{"formula": "Pb2STe", "sg": "R-3m", "case": "neutral Pb-on-Te antisite, 32-atom cell", "xc": "LAK", "net μ_spin per cell [Bohr magnetons]": 2, "largest on-site spin moment [Bohr magnetons]": 0.778}
{"formula": "Bi3SbO7", "sg": "P-1", "case": "Mg substituting for Bi (6-fold site), 1 in 12", "xc": "LDA", "net μ_spin per cell [Bohr magnetons]": 1, "largest on-site spin moment [Bohr magnetons]": 0.181}
{"formula": "orthorhombic Sr2CaWN4", "sg": "No. 31", "case": "neutral Ca-on-W antisite defect (Ca_W), 32 atoms/cell", "xc": "r²SCAN", "net μ_spin per cell [Bohr magnetons]": 4}
{"formula": "monoclinic HgTl2SnI4", "sg": "No. 12", "case": "Mg replacing Tl (Mg_Tl), x_Mg = 25%", "xc": "LDA", "remark": "doubtful: the cells may differ in a second way, such as a distortion that only some of them made, so their differences needn't come from the stated change", "net μ_spin per cell [Bohr magnetons]": 0.998, "largest on-site spin moment [Bohr magnetons]": 0.252}
{"formula": "monoclinic Cu2WO5", "sg": "No. 12", "case": "N replacing O (N_O) (4-fold site), substitution level 1/20", "xc": "r²SCAN", "net μ_spin per cell [Bohr magnetons]": 5, "largest on-site spin moment [Bohr magnetons]": 0.679}
{"formula": "LT-TiPtGe", "case": "Cr replacing Ti (Cr_Ti), substitution level 1/8", "xc": "BEEF-vdW", "net μ_spin per cell [Bohr magnetons]": 2, "largest on-site spin moment [Bohr magnetons]": 2.586}
{"formula": "orthorhombic InS", "sg": "No. 58", "case": "Re replacing In (Re_In), substitution level 1/16", "xc": "PBEsol", "remark": "doubtful: the moment doesn't fit the electron count, so bands are partly filled on this k-mesh", "net μ_spin per cell [Bohr magnetons]": 1.11, "largest on-site spin moment [Bohr magnetons]": 0.659}
{"formula": "rhombohedral LiLa2FeO6", "sg": "No. 148", "case": "Ca replacing La (Ca_La), substitution level 1/8", "xc": "PBEsol", "remark": "not the ground state", "net μ_spin per cell [Bohr magnetons]": 13, "largest on-site spin moment [Bohr magnetons]": 2.203}
{"formula": "tetragonal Mg2Cd3S4Te", "sg": "No. 119", "case": "Ga replacing Cd (Ga_Cd) (next to 4 S), substitution level 1/15", "xc": "r²SCAN", "remark": "doubtful", "net μ_spin per cell [Bohr magnetons]": 0.250, "largest on-site spin moment [Bohr magnetons]": 0.054}
{"formula": "eulytite (Bi4Si3O12)", "case": "Te replacing Bi (Te_Bi), substitution level 1/8", "xc": "r²SCAN", "net μ_spin per cell [Bohr magnetons]": 1}
{"formula": "tetragonal KNaAl2Si2", "sg": "No. 99", "case": "neutral vacancy on the Al sublattice (V_Al), 48 atoms/cell", "xc": "r2SCAN+D4", "remark": "doubtful: the moment doesn't fit the electron count, so bands are partly filled on this k-mesh", "net μ_spin per cell [Bohr magnetons]": 0.502, "largest on-site spin moment [Bohr magnetons]": 0.052}
{"formula": "tetragonal PdPt3S4", "sg": "No. 84", "case": "P replacing S (P_S), substitution level 1/16", "xc": "B1WC", "remark": "doubtful", "net μ_spin per cell [Bohr magnetons]": 0.250, "largest on-site spin moment [Bohr magnetons]": 0.067}
{"formula": "rhombohedral Rb2ScInCl6", "sg": "No. 148", "case": "neutral Cl self-interstitial (Cl_i), 30 atoms/cell", "xc": "PBEsol", "net μ_spin per cell [Bohr magnetons]": 1, "largest on-site spin moment [Bohr magnetons]": 0.276}
{"formula": "In2S3", "case": "Br replacing S (Br_S) (site 3 of 3) in a sheet, substitution level 1/12", "xc": "r²SCAN", "remark": "doubtful", "net μ_spin per cell [Bohr magnetons]": 0.333, "largest on-site spin moment [Bohr magnetons]": 0.071}
{"formula": "CuMoO4-III", "case": "Cl replacing O (Cl_O) (next to 1 Cu and 2 Mo), x_Cl = 12.5%", "xc": "vdW-DF-cx", "remark": "not the ground state", "net μ_spin per cell [Bohr magnetons]": 1, "largest on-site spin moment [Bohr magnetons]": 0.399}
{"formula": "Cd7ZnSe5Te3", "sg": "Pm", "case": "As substituting for Se (site 2 of 5), 1 in 10", "xc": "r2SCAN+rVV10", "remark": "doubtful", "net μ_spin per cell [Bohr magnetons]": 0.354, "largest on-site spin moment [Bohr magnetons]": 0.125}